With r2SCAN+rVV10, we obtain for Ba2 Ge1 Se2 Te2 (P2_1/m) (absolute temperature 600 K) a lattice thermal conductivity κL of 0.50 W/m-K, an isotopically pure lattice thermal conductivity of 0.51 W/m-K, a phonon thermal conductivity κph in grains of size 100 nm of 0.44 W/m-K, a phononic thermal diffusivity of 0.41 mm²/s, a CV/V of 1.22 MJ/(m³ K) and an anharmonic phonon linewidth as a percentage of phonon frequency (weighted by heat capacity) of 6.6.